1. Rb(H2)(SeH) [Pmc21]: r2SCAN + spin-orbit coupling spin splitting ΔEVB 4 meV, conduction-band spin splitting 0.00 meV
2. WSSe [Pm], neutral W vacancy defect (VW) (next to 2 S and 4 Se), 24-atom supercell, referenced to the pure elements: DFT (LDA) (remark: doubtful: it includes the strain energy of another functional's geometry) formation energy 5.12 eV
3. BiNiRhO6 [P42nm]: DFT-HSE06 maximum magnitude of the atomic-sphere moment μ(Ni) 1.69 μB, maximum magnitude of the atomic-sphere moment μ(Rh) 0.92 μB, maximum magnitude of the atomic-sphere moment μ(O) 0.15 μB
4. Zr7As4 [C2/m]: DFT-r2SCAN atomic volume 20.0 Å³/atom
5. Li2SiSe3 [Cc]: DFT (LDA) (remark: doubtful: it includes the strain energy of another functional's geometry) formation enthalpy -0.86 eV/atom
6. RaSrZrSnO6 [F-43m]: DFT-r2SCAN energy above the convex hull 27 meV per atom, cohesive energy of the solid 5.91 eV/atom, density 7.15 g/cm^3, heat of formation with spin-orbit effects included -2.980 eV/atom
7. Zr2RhAu [P4/mmm]: DFT-r2SCAN Fermi-level density of states 0.78 per eV per atom
8. ordered In0.75Al0.25N [Cm]: DFT-HSE06 atomic volume 14.1 Å³/atom